First-principles data

With GGA-PBEsol, we obtain for VMnFeAl in F-43m a magnetic moment of 0.96 μB per formula unit.

Calculations on Sc2GaTiO5 in P-1 with r²SCAN+U (remark: the magnetic order is undecided) yield a net moment of 0.67 μB/formula unit.